Simulation summary

Task: estimate the r²SCAN+rVV10 result for C12H18N2O3S [P-1].
Answer: elastic constant C24 -4.8 GPa, elastic constant C25 1.6 GPa, elastic constant C26 -3.9 GPa, elastic constant C34 -1.8 GPa, elastic constant C35 -0.3 GPa and elastic constant C36 0.9 GPa

Q: What does DFT (r2SCAN) give for TaAgAl [P2_1/m]?
A: The reflectance at 450 nm is 49 %, the reflectance at 550 nm is 55 %, the reflectance at 633 nm is 52 % and the reflectance at 650 nm is 51 %.

Task: estimate the r²SCAN+rVV10 result for elpasolite Cs2AgScBr6.
Answer: electron DOS effective mass 17 mₑ, N_c at room temperature 1.7e+21 cm⁻³, energy of the next conduction band above the lowest one 0.00 eV, effective mass of holes 0.88 mₑ, effective hole mass for density of states calculations 6.9 mₑ and effective DOS N_v (T = 300 K) 4.5e+20 cm⁻³

Task: estimate the r²SCAN+U shifted to the HSE06 gap result for ZrVSi2O7 [C2].
Answer: refractive index at 589 nm at 5° to the c axis 1.80, refractive index n for 589 nm light polarised nearly normal to the b–c plane 1.88 and refractive index n_b at 589 nm 1.89

Task: estimate the DFT (r2SCAN) result for the (010) surface of Rb4P2S6·6H2O [P2_1/c] (terminated by 2 H (out of SH2), with O (out of RbO), Rb (out of RbO), S (out of SH2), Rb, H, HO, S, O, S, H, H, 2 P, H, H, S, O, S, HO, H, Rb, SH2, RbO, RbO, SH2 and Rb beneath, from the bulk band edges).
Answer: surface ionization potential 5.34 eV

Q: What does DFT (r2SCAN) give for TaRhCu [I4mm]?
A: The E_f is -0.31 eV/atom.

Q: What does r²SCAN+rVV10 give for RuCu3Al3 [R3m]?
A: The electronic density of states near the Fermi level (within about 0.2 eV) is 0.508 states/eV per atom.

Q: What does DFT (r2SCAN) give for the (012) surface of Fe3CoB4 [Pm] (terminated by 2 B, with FeCo beneath)?
A: The E_vac − E_F is 5.12 eV.